Q: What does r2SCAN meta-GGA give for monoclinic Cu2In2Sn (space group C2/c)?
A: The Cu 3d PDOS at E_F (states/eV/Cu atom) is 0.074, the In 5s PDOS at E_F (states/eV/In atom) is 0.074, the In 5p PDOS at E_F (states/eV/In atom) is 0.29, the Sn 5s PDOS at E_F (states/eV/Sn atom) is 0.082 and the Sn 5p PDOS at E_F (states/eV/Sn atom) is 0.42.

Task: estimate the r2SCAN meta-GGA result for Pd5Bi2 (space group Cccm).
Answer: Pd 4d PDOS at E_F (states/eV/Pd atom) 0.38, Bi 6s PDOS at E_F (states/eV/Bi atom) 0.069 and Bi 6p PDOS at E_F (states/eV/Bi atom) 0.51

Task: estimate the r2SCAN meta-GGA result for Sc2AuZn3 (space group Fmmm).
Answer: Sc 3d PDOS at E_F (states/eV/Sc atom) 0.85, Au 5d PDOS at E_F (states/eV/Au atom) 0.062 and Zn 3d PDOS at E_F (states/eV/Zn atom) 0.010

Q: What does r2SCAN meta-GGA give for ZrMnAl2 (space group Cmcm)?
A: The Zr 4d PDOS at E_F (states/eV/Zr atom) is 0.44, the Mn 3d PDOS at E_F (states/eV/Mn atom) is 0.38 and the Al 3p PDOS at E_F (states/eV/Al atom) is 0.093.

Task: estimate the r2SCAN meta-GGA result for Ni2Rh3 (space group C2/m).
Answer: Ni 3d PDOS at E_F (states/eV/Ni atom) 1.09 and Rh 4d PDOS at E_F (states/eV/Rh atom) 1.30

Task: estimate the r2SCAN meta-GGA result for hexagonal LaPtIn (space group P-62m).
Answer: La 5d PDOS at E_F (states/eV/La atom) 0.93, La 4f PDOS at E_F (states/eV/La atom) 0.14, Pt 5d PDOS at E_F (states/eV/Pt atom) 0.22, In 5s PDOS at E_F (states/eV/In atom) 0.039 and In 5p PDOS at E_F (states/eV/In atom) 0.85

Q: What does r2SCAN meta-GGA give for monoclinic Y4RhBi (space group P21/m)?
A: The Y 4d PDOS at E_F (states/eV/Y atom) is 0.84, the Rh 4d PDOS at E_F (states/eV/Rh atom) is 0.20, the Bi 6s PDOS at E_F (states/eV/Bi atom) is 0.018 and the Bi 6p PDOS at E_F (states/eV/Bi atom) is 0.15.

Q: What does r2SCAN meta-GGA give for tetragonal TiRh6Al (space group P4/mmm)?
A: The Ti 3d PDOS at E_F (states/eV/Ti atom) is 0.60, the Rh 4d PDOS at E_F (states/eV/Rh atom) is 0.80 and the Al 3p PDOS at E_F (states/eV/Al atom) is 0.11.